* Sc2Hf in C2/m: r2SCAN total magnetic moment 0.60 μB/formula unit